Formula  Symmetry  Method  Average volume per atom [Å³/atom]
C19H12O2S2  C2/c  r2SCAN+rVV10  10.0